{"formula": "beta-gallium oxide", "sg": "No. 12", "case": "Hf-for-Ga substitution (HfGa), Wyck. 4i, x/a = 0.34, y/b = 0, z/c = 0.19", "xc": "r2SCAN with HSE06 band edges", "remark": "further charges may be stable", "transition level below conduction band (+1/0) [eV]": 0.03}